Calculated properties

SrZnCoF6 (space group P-31c, No. 163) by r2SCAN+U → 1D u_rms(Sr) at 0 K 0.043 Å, 1D u_rms(Zn) at 0 K 0.044 Å, 1D u_rms(Co) at 0 K 0.044 Å, 1D u_rms(F) at 0 K 0.068 Å
a-Hf33.33O66.67, Ba atom occupying a Hf site, ⟨…⟩ over sites by HSE06 (remark: this method failed its lab check; a learned potential made the glass) → acceptor level (0/−1) above Ev 2.76 eV, acceptor level (0/−1) below Ec 2.90 eV, double acceptor level (−1/−2) above Ev 1.51 eV, double acceptor level (−1/−2) below Ec 4.15 eV, transition level (0/−2) above Ev 2.13 eV, transition level (0/−2) below Ec 3.52 eV